Tb3Ni6Ga2 in No. 229 by r²SCAN -> abs(C_Q) for Ga 17.9 MHz, highest NQR transition frequency for Ga 8.96 MHz
CsTiSnBr6 in No. 5 by r2SCAN+U+rVV10 shifted to the HSE06 gap -> n(589 nm) nearly ⊥ ab 1.94, n (E ∥ b, λ = 589 nm) 1.98, n (λ = 589 nm, E at 7° to a) 2.22
TiNi9Ga2 in No. 123 by r²SCAN -> C11 290 GPa, C12 164 GPa, C13 169 GPa, C33 282 GPa, C44 134 GPa, C66 130 GPa
ZnZrO3 in No. 62 by rigid-ion Morse (force field) -> cell volume per atom 11.5 Å³ per atom